DFT results

Crystal  Space group  Theory  Volume of the conventional unit cell (Z = 4) [Å³]
plumboselite (Pb3O5Se)  Cmc21  r2SCAN+rVV10  641.2